Computed values

According to rev-vdW-DF2, trigonal Li2H (P-3m1, No. 164) has a heat of formation of -0.27 eV per atom.
At the GGA-PBEsol level, MgZnO2 (P-4m2) (-1% biaxial strain in the (100) plane) shows a bulk modulus B of 138 GPa.